Simulation summary

According to r2SCAN+rVV10 with HSE06 band edges, cubic TmMg (110) on top of TiO2 (110) [P42/mnm] (remark: this method failed a lab check: a barrier's change between two metals on one substrate; 4f levels left out) has an n-type Schottky barrier height of 0.35 eV and a p-type Schottky barrier height of 3.02 eV.